DFT results

LDA gives rhombohedral In2O3 a volume of the conventional unit cell (hexagonal axes) of 376.9 Å³ and a number of formula units Z of 6. LDA predicts that C3S8 (P-1) has a volume of the unit cell (22 atoms) of 402.7 Å³. r2SCAN gives SrMgH4 (Cmc21) a unit cell volume of 297.4 Å³, a number of formula units Z of 4 and a volume per atom of 12.39 Å³. EAM (force field) gives L10 PdAu a unit cell volume (2 atoms) of 31.66 Å³. PBE gives LaEuO2Se (Cmcm) a cell volume V (20 atoms) of 407.2 Å³. r2SCAN gives ZrSbN3 (R3c) a volume of the unit cell (hexagonal axes) of 373.5 Å³ and a number of atoms in the cell of 30. vdW-DF-cx gives CoPtPd2Si4 (Pm) a conventional cell volume (Z = 1) of 112.9 Å³. r²SCAN+rVV10 predicts that CsSc7In6Te14 (R-3) has a cell volume V (hexagonal axes) of 2611 Å³, a number of atoms in the cell of 84 and a volume per atom of 31.08 Å³.